DFT results

Boltzmann equation in r2SCAN+U predicts that Cr₂O₃ (space group Immm) (temperature: 300, grain: 20) (remark: without scattering by spins) has a r2SCAN+U BTE lattice thermal conductivity κ_lat at 300 K, averaged over x, y and z of 71.69 W m-1 K-1, a minimum over directions of the lattice thermal conductivity κl at 300 K from Boltzmann transport using r2SCAN with a Hubbard U correction of 53.99 W m-1 K-1, a ratio of κph along the most conductive direction to that along the least conductive (300 K, Boltzmann equation, r²SCAN+U) of 1.84 and a κl,avg at T = 300 K and grain size d = 20 nm from r²SCAN+U of 16.1 W m-1 K-1. In experiments on Cr2O3 (R-3c), the thermal conductivity is 0.04 W/(cm K) (solid near melting point).